Computed values

| formula | symmetry | functional | result |
|---|---|---|---|
| CaScCuTe3 | P21/m | r2SCAN+rVV10 | cell volume 323.0 Å³; number of atoms in the cell 12 |
| MgCu6OF11 | P1 | r²SCAN | cell volume (19 atoms) 223.6 Å³ |
| TlLaSeTe | P-6m2 | PET-OMat-S (machine-learned potential) | cell volume (Z = 2) 285.1 Å³ |
| Pb2SeTe | Imma | GAM | cell volume 1140 Å³; number of formula units Z 8 |